Computed values

Within PET-OMat-S (machine-learned potential), Sr2TiHfO6 (strontium titanium hafnium oxide) in P4/mmm, No. 123 is found to have a unit-cell volume (10 atoms) of 132.7 Å³. Within r²SCAN, Hf6SnBi2 in P-62m is found to have a unit cell volume (9 atoms) of 205.2 Å³. Zr6CO2 in P-31m, No. 162 was studied in r²SCAN, where its volume of the unit cell equals 146.3 Å³, its number of atoms in the cell equals 9 and its volume per atom equals 16.25 Å³. Within r²SCAN, ordered Ga0.8Al0.2P in I-4m2, No. 119 is found to have a volume of the unit cell (20 atoms) of 405.7 Å³ and a volume per atom of 20.29 Å³. Within r²SCAN, FeCoB2 (iron cobalt boride) in P2_1/m, No. 11 is found to have a volume of the unit cell (8 atoms) of 62.56 Å³. Within PBEsol, CsCl (cesium chloride) in P6_3/mmc, No. 194 is found to have a cell volume (4 atoms) of 162.8 Å³. MgHgZn2Se4 in P3m1 was studied in PET-OMat-S (machine-learned potential), where its volume of the conventional unit cell equals 209.4 Å³ and its number of formula units Z equals 1. body-centered cubic Rb was studied in rVV10, where its unit cell volume (2 atoms) equals 163.7 Å³.